{"compound": "monoclinic FeAgP2O7", "space_group": "P21/c, no. 14", "method": "r2SCAN+U and HSE06", "electronic dielectric constant": 3.30, "ε_ionic": 6.62, "RI": 1.82, "Δn": 0.024, "R (below Eg)": 0.084, "electronic polarizability αe [Å³ per formula unit]": 13.6}
{"compound": "BaGeO3", "space_group": "P212121", "lab value": "BaGeO3 (hexagonal): refractive index = 1.678 (at 589 nm, least principal value)", "method": "r²SCAN", "electronic dielectric constant": 3.07, "ε_ionic": 8.01, "RI": 1.75, "Δn": 0.009, "R (below Eg)": 0.075, "electronic polarizability αe [Å³ per formula unit]": 8.33}
{"compound": "tetragonal Cu3AgO4", "space_group": "P42/m, no. 84", "method": "HSE", "electronic dielectric constant": 6.74, "RI": 2.60, "Δn": 0.149, "R (below Eg)": 0.197, "electronic polarizability αe [Å³ per formula unit]": 14.1}
{"compound": "AlVF5", "space_group": "Immm", "method": "r2SCAN+U and HSE06", "electronic dielectric constant": 2.07, "ε_ionic": 2.81, "RI": 1.44, "Δn": 0.003, "R (below Eg)": 0.033, "electronic polarizability αe [Å³ per formula unit]": 5.26}
{"compound": "orthorhombic Cu3YPb2Sr2O8", "space_group": "Pmna, no. 53", "method": "r2SCAN and HSE06", "remark": "has imaginary modes", "electronic dielectric constant": 5.39, "RI": 2.32, "Δn": 0.099, "R (below Eg)": 0.158, "electronic polarizability αe [Å³ per formula unit]": 32.5, "highest polar longitudinal optical phonon frequency [cm-1]": 676}
{"compound": "tetragonal V2BiLaO8", "space_group": "I-4m2, no. 119", "method": "r²SCAN", "electronic dielectric constant": 4.59, "ε_ionic": 39.8, "RI": 2.14, "Δn": 0.268, "R (below Eg)": 0.132, "electronic polarizability αe [Å³ per formula unit]": 23.1}
{"compound": "orthorhombic MnMg3Se4", "space_group": "Pmn21, no. 31", "method": "r2SCAN+rVV10 and HSE06", "electronic dielectric constant": 4.49, "ε_ionic": 2.45, "RI": 2.12, "Δn": 0.028, "R (below Eg)": 0.129, "electronic polarizability αe [Å³ per formula unit]": 26.5}
{"compound": "monoclinic FeI2", "space_group": "C2/m, no. 12", "method": "HSE", "electronic dielectric constant": 4.88, "RI": 2.21, "Δn": 0.288, "R (below Eg)": 0.142, "electronic polarizability αe [Å³ per formula unit]": 13.1}
{"compound": "double perovskite ReCoBa2O6", "method": "HSE", "electronic dielectric constant": 5.50, "RI": 2.35, "Δn": 0.000, "R (below Eg)": 0.162, "electronic polarizability αe [Å³ per formula unit]": 19.0}
{"compound": "Pb4TiO6", "space_group": "Cc", "method": "r²SCAN", "electronic dielectric constant": 5.09, "ε_ionic": 17.5, "RI": 2.26, "Δn": 0.107, "R (below Eg)": 0.149, "electronic polarizability αe [Å³ per formula unit]": 28.8}
{"compound": "orthorhombic Cd3SeS2", "space_group": "Fdd2, no. 43", "method": "r²SCAN", "electronic dielectric constant": 5.83}
{"compound": "monoclinic IrSb2", "space_group": "P21/c, no. 14", "method": "r²SCAN", "electronic dielectric constant": 21.1, "ε_ionic": 8.34, "RI": 4.60, "Δn": 0.266, "R (below Eg)": 0.413, "electronic polarizability αe [Å³ per formula unit]": 13.9}
{"compound": "monoclinic Ba2YB2O6Cl", "space_group": "P21/m, no. 11", "method": "HSE", "electronic dielectric constant": 3.01, "RI": 1.74, "Δn": 0.086, "R (below Eg)": 0.072, "electronic polarizability αe [Å³ per formula unit]": 18.4}
{"compound": "trigonal IrK2F6", "space_group": "P-3m1, no. 164", "method": "HSE", "electronic dielectric constant": 2.28, "RI": 1.51, "Δn": 0.032, "R (below Eg)": 0.041, "electronic polarizability αe [Å³ per formula unit]": 9.41}
{"compound": "beta-V2Mg2O7", "method": "HSE", "electronic dielectric constant": 3.55, "RI": 1.89, "Δn": 0.128, "R (below Eg)": 0.094, "electronic polarizability αe [Å³ per formula unit]": 14.6}
{"compound": "tetragonal Mn2CaSrO6", "space_group": "I-42m, no. 121", "method": "HSE", "electronic dielectric constant": 7.11, "RI": 2.67, "Δn": 0.006, "R (below Eg)": 0.207, "electronic polarizability αe [Å³ per formula unit]": 17.1}